{"compound": "B2 HoMg", "method": "r2SCAN", "ΔV per inserted H atom [Å3]": 1.7}